Computed values

According to r2SCAN+DMFT at 600 K with a fixed double counting, tetragonal PtNi4Co4 (I4/mmm) (double counting: fixed, bands: r2scan, kelvin: 600) has a magnetic ions' share of the states at the poorer edge of the gap by DMFT, taken as 0 if there is no gap or a wide band sets it of 0.00 %. At the r2SCAN with spin–orbit coupling level, positive charge carriers (holes) in monoclinic Be3K4O5 (C2/c) (remark: The holes are so heavy that they may hop rather than move in bands, which the calculation assumes) shows a Seebeck coefficient at 900 K (doping 1e+18 per cm³) of 894 μV/K, a Seebeck coefficient at 900 K (doping 1e+19 per cm³) of 697 μV/K, a Seebeck coefficient at 900 K (doping 1e+20 per cm³) of 498 μV/K and a Seebeck coefficient at 900 K (doping 1e+21 per cm³) of 302 μV/K. At the DFT (r2SCAN) level, trigonal V2CaO6 (P-3) shows a volume of 11.9 Å³/atom. At the DFT (r2SCAN) level, the hydrogen interstitial (H_i) in tetragonal Ga2BeSiN4 (I-4) shows a binding energy of one added H atom of -3.06 eV, a volume that one added H atom takes up of 6.5 Å³ and a change of the cell's net moment with one H atom added of 1 μB. At the DFT (r2SCAN) level, tetragonal Ni2VMg (P4/mmm) shows a mean interband ε2 from 800 to 2500 nm of 35. At the hybrid DFT (HSE06) level, monoclinic FeSr2SbO6 (C2/m) shows a sizes of the largest moments within atomic spheres (Fe) of 4.05 μB. At the r2SCAN+rVV10 level, monoclinic Tl6Hg2Se2S (C2/m) shows a mean Bader basin volume (Hg) of 30.8 Å³, a mean Bader basin volume (Tl) of 30.7 Å³, a mean Bader basin volume (Se) of 32.0 Å³ and a mean Bader basin volume (S) of 27.5 Å³. According to GAM, hexagonal Ga2NiZr6 (P-62m) has a volume of 20.2 Å³/atom. At the DFT (r2SCAN) level, C on O's site next to Si on In's site in bixbyite In2O3 (Ia-3) (remark: the host may rearrange around C_O–Si_In(+7); C_O–Si_In(+7) may not be converged) shows a metastable transition level above valence band (+7/+6) of 0.29 eV. At the r2SCAN+rVV10 level, the (1 0 0) face of triclinic C7H12Li2O11S (P-1) (terminated by a half layer of H, with a half layer of H4O4, H, HO, 2 C, a half layer of H and O beneath, from the bulk band edges) shows a surface ionization energy of 5.81 eV. According to r2SCAN+rVV10 with HSE06 band edges, a film of cubic YPt2(111) on InSe(0001) (P63/mmc) (remark: this method failed a lab check: a barrier's change between two metals on one substrate) has an electron barrier of 0.71 eV and a hole barrier of 0.42 eV. According to r2SCAN with spin–orbit coupling, orthorhombic Tc2O7 (Pbca) has a valence spin splitting of 0.00 meV, a valence spin splitting coefficient α of 0.00 eV Å, a conduction spin splitting of 0.00 meV and a conduction spin splitting coefficient α of 0.00 eV Å. At the DFT (r2SCAN) level, cubic YP2O7 (Pa-3) shows a mean Bader charge (Y) of 2.40 e, a mean Bader charge (P) of 3.93 e and a mean Bader charge (O) of -1.47 e. At the r2SCAN+rVV10 level, monoclinic C6H8AgN3O2 (P21) shows a gap slope with pressure of -61.5 meV/GPa, a calculated gap slope with log volume of 1.16 eV, a calculated least direct gap slope with log volume of 1.44 eV and a hydrostatic bulk modulus of 18.8 GPa. According to DFT (r2SCAN), sodium diffusing interstitially in anatase TiO2 (I41/amd) (charge state +1) has a migration barrier (in all three dimensions) of 0.51 eV. According to r2SCAN+rVV10, monoclinic NpPb2Cs3Te6 (C2/m) has a formation energy of -0.95 eV/atom. At the DFT (r2SCAN) level, tetragonal Co8Ti (I4/mmm) shows a bulk modulus of 195 GPa. At the DFT (r2SCAN) level, SrHfO3 (Imma) shows a hole mass (along a) of 1.8 m_e, a hole mass (along c) of 1.8 m_e and a hole mass (along b) of 6.8 m_e. At the hybrid DFT (HSE06) level, monoclinic ordered Ba0.5Sr0.5MgO4 (C2) ((2+2) SL) shows a volume of 12.9 Å³/atom. At the r2SCAN+rVV10 level, Rb2U2ZrSe6 (C2/m) shows a mean Bader basin volume (Rb) of 29.1 Å³, a mean Bader basin volume (U) of 22.1 Å³, a mean Bader basin volume (Zr) of 14.3 Å³ and a mean Bader basin volume (Se) of 37.3 Å³. At the DFT (r2SCAN) level, Ca2Fe2TaN5 (Pnnm) shows a calculated band gap of 0.89 eV. At the DFT-LDA level, tetragonal GaCo2Y3 (P4/mmm) (remark: doubtful) shows a spin polarisation near the Fermi level of 2.11 %. According to DFT (r2SCAN), orthorhombic V3CP (Cmcm) has an interband ε2 (3 eV) of 13 and an interband ε2 (5 eV) of 10. At the vdW-DF3-opt1 level, the (1 1 0) face of tetragonal PtRh4Ta5 (P4/mmm) (film thickness 8.0 Å) shows a density of states within about 0.2 eV of the Fermi level of 0.961 states/eV per atom.